Simulation summary

With r2SCAN+rVV10, we obtain for monoclinic Y3Se4 in C2/m, no. 12 an ω_p,a of 2.87 eV, a plasma frequency along the b axis of 3.77 eV, a plasma energy along the c direction of 2.90 eV and a largest plasma energy ħω_p along any direction of 3.77 eV.